| crystal | symmetry | system | method | calculated energy band gap [eV] | measured |
|---|---|---|---|---|---|
| RbBS₃ | P2₁/c | - | HISS | 4.04 | - |
| Co₂FeSi | Fm3̄m | -3.6% uniaxial strain along [001] | DFT-HSE06 | 0.00 | - |
| ordered Sn₀.₅Ge₀.₅S | Pmn2₁ | - | DFT-HSE06 | 1.30 | - |
| Cs₂LiScI₆ | P3̄m1 | - | DFT-HSE06 | 3.27 | - |
| ScZrFe₂Si₂C | Cm | - | DFT-r2SCAN | 0.00 | - |
| FePtNi14 | Amm2 | -0.75% biaxial strain in the (100) plane | HISS | 0.00 | - |
| Mg₄In₃ (0001) surface | P6₃/m | 5.3 Å film | DFT-HSE06 | 0.00 | - |
| zinc-blende CdS | F-43m | +2% uniaxial strain along [001] | DFT (LDA) | 0.82 | unstrained CdS (sphalerite, F-43m): band gap 2.4 eV |
| Sn₃ZnO₄ | Amm2 | -3% biaxial strain in the (001) plane, other dimensions held | LDA+U | 0.32 | - |
| MgCd₃Zn₂Se₆ | Cm | -1% biaxial strain in the (001) plane | DFT-HSE06 | 1.97 | - |
| Sr2RhO5 | Pnma | - | DFT-HSE06 | 1.55 | - |
| Zr₃S₄Te₂ | P3m1 | -3% biaxial strain in the (0001) plane | LAK | 0.00 | - |